First-principles data

| Formula | Space group | System | Method | Resistivity from phonons at 300 K (in the basal plane) [μΩ cm] | Resistivity from phonons at 300 K (along c) [μΩ cm] | Electron-phonon coupling constant λ | Electrons' mean free path at 300 K [nm] |
|---|---|---|---|---|---|---|---|
| NiAs-type titanium arsenide | - | under 6 GPa pressure | GGA-PBEsol | 46.20 | 24.81 | 0.352 | 3.691 |
| V2NP | P63/mmc | - | r²SCAN | 56.74 | 56.96 | 1.033 | 1.915 |